Calculated properties

| formula | symmetry | functional | absorption of a small sphere in water (400 to 700 nm) [μm²/μm³] | absorption of a small sphere in water (700 to 1350 nm) [μm²/μm³] |
|---|---|---|---|---|
| Hf2TiAlC | P4/mmm | r²SCAN | 8.1 | 5.7 |